hexagonal AgSrGe (P-6m2)
functional: r²SCAN
shear elastic modulus: 25 GPa
E-modulus: 64 GPa

trigonal PtIrPrB (P3_212), ISPIN = 1
functional: PBE
shear elastic modulus: 42 GPa
E-modulus: 116 GPa

BaAu2P4 (Fddd)
functional: r²SCAN
shear elastic modulus: 16 GPa
E-modulus: 43 GPa

CsPSO6 (P21/m)
functional: r²SCAN+rVV10
shear elastic modulus: 25.9 GPa
E-modulus: 64.5 GPa